- rock salt scandium mononitride: r2SCAN+rVV10 mean electron mass 0.24 electron masses
- ClNbO<sub>7</sub>W in P-1: DFT (r2SCAN) electronic permittivity 4.55
- Cl<sub>8</sub>Mg<sub>3</sub>Na<sub>2</sub> in R-3m: hybrid DFT (HSE06) computed least direct gap 6.64 eV
- rock-salt CaS in Fm-3m: PBE+D3(BJ) hole mass (harmonic mean over directions) 0.489 m_e